Computed values

Q: What does r2SCAN+rVV10 give for CsCrP2O2Se5 [P1]?
A: The energy above the ground-state hull is 196 meV per atom, the atomization energy per atom is 3.72 eV/atom and the theoretical density is 4.11 g/cc.